Simulation summary

Formula & Space group & Case & Functional & Remark & Formation energy (charge -1, Fermi level at VBM) [eV] & Formation energy (charge -2, Fermi level at VBM) [eV] \\
\hline
Ba$_{2}$Mg$_{3}$F$_{10}$ & C2/m, monoclinic & Ba vacancy, site 4i at 0.11 0 0.72, in the growth that favours it most & r2SCAN with HSE06 band edges & further charges may be stable & 4.23 & 7.20 \\